DFT results

| Formula | Space group | System | Method | κL along a [W/mK] | κph ∥ b [W/mK] | Lattice part of the thermal conductivity along c [W/mK] |
|---|---|---|---|---|---|---|
| Mg2MnWO6 | R3 | at 600 K | r²SCAN+U | 3.1 | 3.1 | 2.9 |